PbAl4O7 [C2/c] was studied in DFT (r2SCAN), where its volume of the conventional unit cell equals 636.0 Å³ and its number of formula units Z equals 4.